{"compound": "K2MnF6", "space_group": "P6_3mc, #186", "method": "r2SCAN+U", "other spins edge below the valence band top [eV]": 0.22, "other spins edge above the conduction band bottom [eV]": 0.66}
{"compound": "Cs2Y2PaSe6", "space_group": "C2/m, #12", "method": "r2SCAN+rVV10", "other spins edge below the valence band top [eV]": 1.74, "other spins edge above the conduction band bottom [eV]": 0.10}
{"compound": "Li4SrCu3F12", "space_group": "Im-3, #204", "method": "r2SCAN+U", "other spins edge below the valence band top [eV]": 0.31, "other spins edge above the conduction band bottom [eV]": 2.84}
{"compound": "LiEuP4O12", "space_group": "C2/c", "method": "DFT-r2SCAN", "other spins edge below the valence band top [eV]": 0.25, "other spins edge above the conduction band bottom [eV]": 3.77}